| compound | symmetry | case | functional | remark | result | measured |
|---|---|---|---|---|---|---|
| CrP₂S₆ | R3 | - | r²SCAN+rVV10 | - | C_V at 50 K 38.7 J/(mol K); C_V at 100 K 99.9 J/(mol K); C_V at 200 K 164.7 J/(mol K); C_V at 298 K 191.7 J/(mol K); C_V at 600 K 215.1 J/(mol K); C_V at 1000 K 220.5 J/(mol K) | - |
| YSc2Au4Si4 | Immm | - | r2SCAN | - | E_hull 18 meV/atom; cohesive energy 4.75 eV atom⁻¹; DOS at the Fermi level 0.21 per eV per atom; γ_band 5.5 mJ/(mol K²); ρ_calc 9.14 g/cm³; ΔH_f (incl. SOC) -0.721 eV atom⁻¹ | - |
| Zr4RhCu | P4/mmm | - | r2SCAN | - | E_hull 25 meV/atom; cohesive energy 5.70 eV atom⁻¹; DOS at the Fermi level 0.61 per eV per atom; γ_band 8.58 mJ/(mol K²); ρ_calc 7.58 g/cm³ | - |
| Cd₂Cu₄Zn | R-3 | element: Zn | r²SCAN, harmonic | - | r2SCAN ratio of the top to the bottom of the first phonon gap (1 if gapless) 1.05; phonon zero-point energy computed with the r2SCAN functional 24.7 meV/atom; entropy of lattice vibrations at 298 K at the r2SCAN level 274.4 J/(mol K); average vibrational frequency of Zn (r2SCAN) 131 cm⁻¹; zinc mean force constant ⟨F⟩ calculated with r2SCAN 81 N/m; RMS displacement of Zn along one axis at 0 K (r2SCAN) 0.0505 Å | - |
| Ag₃CoCu₂ (100) | C2/m | 4.1 Å film | PBEsol+DMFT | - | linear specific heat coefficient γ 61.56 mJ/(mol K²) | - |
| Ag₄F₃O | C2/m | - | r2SCAN | - | E_hull 73 meV/atom; cohesive energy 2.96 eV atom⁻¹; DOS at the Fermi level 0.33 per eV per atom; γ_band 6.32 mJ/(mol K²); ρ_calc 7.50 g/cm³ | - |
| Cd₂GeP₄Si | I-4 | - | r2SCAN | - | vib. entropy (50 K) 27.2 J/(mol K); vib. entropy (100 K) 74.4 J/(mol K); vib. entropy (200 K) 160.0 J/(mol K); vib. entropy (298 K) 224.8 J/(mol K); vib. entropy (600 K) 354.4 J/(mol K); vib. entropy (1000 K) 453.6 J/(mol K) | - |
| MgRh₄Sc₅ | P4/mmm | - | r2SCAN | - | E_hull 2 meV/atom; cohesive energy 5.23 eV atom⁻¹; DOS at the Fermi level 0.39 per eV per atom; γ_band 9.3 mJ/(mol K²); ρ_calc 6.12 g/cm³ | - |
| TiPdZn6 | P4/mmm | - | r2SCAN | - | E_hull 9 meV/atom; cohesive energy 2.50 eV atom⁻¹; DOS at the Fermi level 0.29 per eV per atom; γ_band 5.44 mJ/(mol K²); ρ_calc 8.00 g/cm³ | - |
| amorphous In85Ge15 oxide | - | - | r²SCAN+rVV10 | a learned potential made the glass | S_vib(300 K) 2.63 k_B per atom; ZPE 63.1 meV/atom | - |
| In₂La₂Pd₃Rh | P3m1 | - | r2SCAN | - | E_hull 12 meV/atom; cohesive energy 4.61 eV atom⁻¹; DOS at the Fermi level 0.49 per eV per atom; γ_band 9.20 mJ/(mol K²); ρ_calc 8.83 g/cm³ | - |
| Al₈Ir₂V | Immm | - | PBEsol+DMFT | - | linear specific heat coefficient γ 3.98 mJ/(mol K²) | - |
| B₈Co₂Ru₁₈Ti₉ | P4/mbm | - | r2SCAN | - | E_hull 24 meV/atom; cohesive energy 6.38 eV atom⁻¹; DOS at the Fermi level 0.34 per eV per atom; γ_band 30.0 mJ/(mol K²); ρ_calc 8.94 g/cm³ | - |
| CuF₈H₂Hg | P-1 | - | r²SCAN+rVV10 | - | E_hull 104 meV/atom; cohesive energy 2.85 eV atom⁻¹; DOS at the Fermi level 0.28 per eV per atom; γ_band 7.9 mJ/(mol K²); ρ_calc 5.16 g/cm³; ΔH_f (incl. SOC) -1.462 eV atom⁻¹ | - |
| Ba₂CoO₆Ru | I4/mmm | - | r²SCAN+U | - | E_hull 38 meV/atom; DOS at the Fermi level 0.34 per eV per atom; γ_band 8.1 mJ/(mol K²); ρ_calc 6.79 g/cm³ | - |
| CaCd₂La | Fm-3m | - | PBEsol | - | lowest zone-center optical phonon frequency (negative if imaginary) 72.73 cm⁻¹; average linear thermal expansion coefficient at 300 K 14.96 10⁻⁶/K; heat-capacity-weighted average of the mode Grüneisen parameters at 300 K 1.375; constant-pressure heat capacity (Cp) at 300 K 101.52 J/(mol K); third-law entropy at 298.15 K 188.28 J/(mol K) | - |
| InLa₂Pt₂ | P4/mbm | - | r2SCAN | - | E_hull 10 meV/atom; cohesive energy 5.49 eV atom⁻¹; DOS at the Fermi level 0.64 per eV per atom; γ_band 7.55 mJ/(mol K²); ρ_calc 10.49 g/cm³; ΔH_f (incl. SOC) -1.126 eV atom⁻¹ | - |
| C₄Hf₃Mo | R-3m | - | r2SCAN | - | E_hull 64 meV/atom; cohesive energy 7.70 eV atom⁻¹; DOS at the Fermi level 0.21 per eV per atom; γ_band 4.08 mJ/(mol K²); ρ_calc 11.88 g/cm³; ΔH_f (incl. SOC) -0.798 eV atom⁻¹ | - |
| AuNiSb (110) | F-43m | 6.4 Å film | PBEsol+DMFT | - | linear specific heat coefficient γ 5.043 mJ/(mol K²) | - |
| BaMnGa2Ge | P4/mmm | +2.4% biaxial strain in the (100) plane, other dimensions held | PBEsol+DMFT | - | linear specific heat coefficient γ 8.785 mJ/(mol K²) | - |
| double perovskite GeLa₂MgO₆ | - | - | r2SCAN | - | C_V at 50 K 32 J/(mol K); C_V at 100 K 81 J/(mol K); C_V at 200 K 156 J/(mol K); C_V at 298 K 194 J/(mol K); C_V at 600 K 233 J/(mol K); C_V at 1000 K 243 J/(mol K) | - |
| Pt12CoNi2 | I4/m | - | PBEsol+DMFT | - | linear specific heat coefficient γ 93.66 mJ/(mol K²) | - |
| LaRh6GeSb3 | P-6m2 | - | r2SCAN | - | E_hull 13 meV/atom; cohesive energy 5.05 eV atom⁻¹; DOS at the Fermi level 0.55 per eV per atom; γ_band 14.3 mJ/(mol K²); ρ_calc 10.17 g/cm³; ΔH_f (incl. SOC) -0.674 eV atom⁻¹ | - |
| CoCu₂Ni₃ | P-3m1 | - | r2SCAN | - | E_hull 59 meV/atom; cohesive energy 4.36 eV atom⁻¹; DOS at the Fermi level 0.95 per eV per atom; γ_band 13.50 mJ/(mol K²); ρ_calc 9.19 g/cm³ | - |
| In₂NTi₂ | R-3m | - | r²SCAN, quasi-harmonic to first order, at constant pressure, with the electrons' part, if any | - | constant-pressure heat capacity C_p at 300 K computed with the r2SCAN functional 112.0 J/(mol K) | - |
| AlPtRh | Pnma | - | r2SCAN | - | E_hull 9 meV/atom; cohesive energy 5.74 eV atom⁻¹; DOS at the Fermi level 0.53 per eV per atom; γ_band 3.72 mJ/(mol K²); ρ_calc 12.83 g/cm³; ΔH_f (incl. SOC) -0.822 eV atom⁻¹ | - |
| MoNi₁₄V | P4/mmm | - | r2SCAN | - | E_hull 33 meV/atom; cohesive energy 4.75 eV atom⁻¹; DOS at the Fermi level 0.97 per eV per atom; γ_band 36.5 mJ/(mol K²); ρ_calc 9.25 g/cm³ | - |
| Ge₂W | I4/mmm | - | PBEsol | - | third-law entropy at 298.15 K 93.60 J/(mol K) | - |
| monoclinic AgO | - | - | r2SCAN | - | vib. entropy (50 K) 8.2 J/(mol K); vib. entropy (100 K) 20.6 J/(mol K); vib. entropy (200 K) 40.4 J/(mol K); vib. entropy (298 K) 56.0 J/(mol K); vib. entropy (600 K) 87.4 J/(mol K); vib. entropy (1000 K) 112.2 J/(mol K) | standard entropy = 117 J/(mol K) for Ag2O2 (single crystal, 298 K) |
| AlPdTi₆ | C2/m | - | r2SCAN | - | E_hull 83 meV/atom; cohesive energy 4.71 eV atom⁻¹; DOS at the Fermi level 0.86 per eV per atom; γ_band 16.32 mJ/(mol K²); ρ_calc 5.29 g/cm³ | - |
| HfPdSi | Pnma | - | PET-OMAD-S (machine-learned potential) | - | average linear thermal expansion coefficient at 300 K 8.877 10⁻⁶/K; heat-capacity-weighted average of the mode Grüneisen parameters at 300 K 1.841; constant-pressure heat capacity (Cp) at 300 K 69.21 J/(mol K); third-law entropy at 298.15 K 91.05 J/(mol K) | - |
| CaIr2O5 | Pnnm | - | PET-OMat, harmonic, on a structure that the potential relaxed and DFT didn't | - | MLIP ratio of the top to the bottom of the first phonon gap (1 if gapless) 1.02; MLIP zero-point energy E_ZPE 69.7 meV/atom; vibrational entropy at 298 K by a learned potential 144.8 J/(mol K) | - |